La4MnSe7 in No. 8 by r2SCAN+rVV10 -> valence-band separation Ev1 − Ev2 within the VBM spin channel 0.06 eV
K4RuO5 in No. 5 by DFT-r2SCAN -> valence-band separation Ev1 − Ev2 within the VBM spin channel 0.00 eV
CaPtF5 in No. 15 by DFT-r2SCAN -> valence-band separation Ev1 − Ev2 within the VBM spin channel 0.97 eV
TlBa3US6 in No. 167 by r2SCAN+rVV10 -> valence-band separation Ev1 − Ev2 within the VBM spin channel 0.21 eV
KNaCe2S4 in No. 74 by r2SCAN+rVV10 -> valence-band separation Ev1 − Ev2 within the VBM spin channel 0.00 eV, E_VBM − E_VBM(opposite spin) 2.21 eV
K3NpO2F5 in No. 88 by DFT-r2SCAN -> valence-band separation Ev1 − Ev2 within the VBM spin channel 0.00 eV, E_VBM − E_VBM(opposite spin) 1.18 eV
PbBiFeTiO6 in No. 44 by r2SCAN+U -> valence-band separation Ev1 − Ev2 within the VBM spin channel 0.00 eV
Gd2W2O9 in No. 14 by DFT-r2SCAN -> valence-band separation Ev1 − Ev2 within the VBM spin channel 0.00 eV
Mn(BF4)F in No. 15 by r2SCAN+U -> valence-band separation Ev1 − Ev2 within the VBM spin channel 1.08 eV
RbKPuF6 in No. 163 by DFT-r2SCAN -> valence-band separation Ev1 − Ev2 within the VBM spin channel 0.00 eV, E_VBM − E_VBM(opposite spin) 2.77 eV
K2PaI2Br4 in No. 12 by r2SCAN+rVV10 -> valence-band separation Ev1 − Ev2 within the VBM spin channel 1.95 eV, E_VBM − E_VBM(opposite spin) 1.96 eV
RbHg2TcBr8 in No. 2 by r2SCAN+rVV10 -> valence-band separation Ev1 − Ev2 within the VBM spin channel 0.68 eV
TlAgRuF6 in No. 5 by DFT-r2SCAN -> valence-band separation Ev1 − Ev2 within the VBM spin channel 0.64 eV
PbMn(SO4)2 in No. 96 by r2SCAN+U -> valence-band separation Ev1 − Ev2 within the VBM spin channel 0.00 eV
ScVPt2Sn2 in No. 31 by DFT-r2SCAN -> valence-band separation Ev1 − Ev2 within the VBM spin channel 0.00 eV
Bi2CuPdO6 in P21/c by DFT-r2SCAN -> valence-band separation Ev1 − Ev2 within the VBM spin channel 0.00 eV
KFeCl2F in No. 123 by r2SCAN+U -> valence-band separation Ev1 − Ev2 within the VBM spin channel 1.14 eV
Tl2BiFeO6 in No. 15 by r2SCAN+U -> valence-band separation Ev1 − Ev2 within the VBM spin channel 0.00 eV
Li4Co3MnO8 in No. 2 by r2SCAN+U -> valence-band separation Ev1 − Ev2 within the VBM spin channel 1.22 eV
UP2O6F2 in No. 164 by r2SCAN+rVV10 -> valence-band separation Ev1 − Ev2 within the VBM spin channel 0.09 eV
high-temperature tetragonal La2CuO4 by DFT-r2SCAN -> valence-band separation Ev1 − Ev2 within the VBM spin channel 0.26 eV
NaFeTiTe3 in No. 2 by DFT-r2SCAN -> valence-band separation Ev1 − Ev2 within the VBM spin channel 0.01 eV
U3O8 in No. 40 by r2SCAN+U -> valence-band separation Ev1 − Ev2 within the VBM spin channel 0.00 eV, E_VBM − E_VBM(opposite spin) 0.20 eV
Cs2MnSnS4 in Fddd by r2SCAN+rVV10 -> valence-band separation Ev1 − Ev2 within the VBM spin channel 0.00 eV